First-principles data

r2SCAN run on CuBS₂ in I-42d finished: heat of formation = -0.45 eV atom⁻¹
r2SCAN+rVV10 run on CuMg₂InSe₄ in I-42m finished: heat of formation = -0.97 eV atom⁻¹
r2SCAN+rVV10 run on MnCo₂In₃ in Cmmm finished: heat of formation = -0.04 eV atom⁻¹
SCAN run on CsAg₅Te₃ in P4₂/mnm finished: heat of formation = -0.34 eV atom⁻¹
LDA run on YMgAl in P-62m (remark: doubtful: it includes the strain energy of another functional's geometry) finished: heat of formation = -0.17 eV atom⁻¹
r2SCAN+D3(BJ) run on TiAgIn in P6₃/mmc finished: heat of formation = -0.07 eV atom⁻¹
MACE-MPA-0+D3(BJ) (machine-learned potential) run on CaY₂ZrO₆ in R3 finished: heat of formation = -3.61 eV atom⁻¹
r2SCAN run on Ba₂CaMgAl₂F₁₄ in C2/c finished: heat of formation = -4.07 eV atom⁻¹
PBEsol run on LiCd₂AlSe₄ in I-42m finished: heat of formation = -0.81 eV atom⁻¹
r2SCAN run on YSc₂Mg₁₂Si in P2₁/m finished: heat of formation = -0.09 eV atom⁻¹
MACE-MPA-0 (machine-learned potential) run on CeScSi in I4/mmm finished: heat of formation = -0.54 eV atom⁻¹
r2SCANh run on Sc3CrO6 in R-3 finished: heat of formation = -3.56 eV atom⁻¹